Task: estimate the PBE+U result for CsRbMnHgF$_{6}$ [I$\bar{4}$m2] (remark: doubtful).
Answer: unit cell volume (Z = 2) 361.1 Å³ and volume per atom 18.05 Å³

Task: estimate the r2SCAN+rVV10 result for Bi$_{5}$Al$_{3}$Br$_{12}$ [R$\bar{3}$c].
Answer: unit cell volume (hexagonal axes) 4020 Å³ and number of atoms in the cell 120

Task: estimate the HSE06+D3 result for Bi$_{4}$In$_{2}$Se$_{9}$ [P$\bar{3}$c1].
Answer: unit cell volume (Z = 2) 837.6 Å³

Task: estimate the HSE06 hybrid DFT result for Mg2PdGa3 [Pmm2].
Answer: unit cell volume 105.6 Å³ and number of formula units Z 1

Q: What does HSE06 hybrid DFT give for BaCuP [P6$_{3}$/mmc]?
A: The unit cell volume (6 atoms) is 141.3 Å³.

Task: estimate the r2SCAN meta-GGA result for Y3Co2Ga3 [Cmcm].
Answer: unit cell volume (Z = 4) 628.5 Å³

Task: estimate the DFT (PBEsol) result for HfTiSi2 [P21/m].
Answer: unit cell volume 125.8 Å³ and number of formula units Z 2

Q: What does r2SCAN meta-GGA give for Nb$_{2}$Al [P4$_{2}$/mnm]?
A: The unit cell volume (Z = 10) is 512.7 Å³.